1. Zr4Ta3 (I4/mmm): r²SCAN ω$_p$ 5.00 eV, Fermi-surface rms average of v$_F$ 3.67 ×10⁵ m/s, λ × ρ$_0$ 7.77 ×10⁻¹⁶ Ω m², lowest plasma frequency ω$_p$ 3.30 eV, maximum plasma energy ħω_p 5.66 eV, ρλ product along the best axis 6.10 ×10⁻¹⁶ Ω m²
2. Sc$_4$Zr$_2$Ge$_3$C$_3$ (C2/c): r²SCAN ω$_p$ 1.99 eV, Fermi-surface rms average of v$_F$ 2.63 ×10⁵ m/s, λ × ρ$_0$ 37.3 ×10⁻¹⁶ Ω m², lowest plasma frequency ω$_p$ 1.32 eV, maximum plasma energy ħω_p 2.27 eV, ρλ product along the best axis 28.6 ×10⁻¹⁶ Ω m²
3. Zr$_3$RuO (Cmcm): r²SCAN ω$_p$ 2.97 eV, Fermi-surface rms average of v$_F$ 3.44 ×10⁵ m/s, λ × ρ$_0$ 20.4 ×10⁻¹⁶ Ω m², lowest plasma frequency ω$_p$ 2.74 eV, maximum plasma energy ħω_p 3.29 eV, ρλ product along the best axis 18.0 ×10⁻¹⁶ Ω m²
4. Ti$_3$MoRu (Cmcm): r²SCAN ω$_p$ 3.86 eV, Fermi-surface rms average of v$_F$ 3.26 ×10⁵ m/s, λ × ρ$_0$ 12.3 ×10⁻¹⁶ Ω m², lowest plasma frequency ω$_p$ 3.30 eV, maximum plasma energy ħω_p 4.12 eV, ρλ product along the best axis 10.5 ×10⁻¹⁶ Ω m²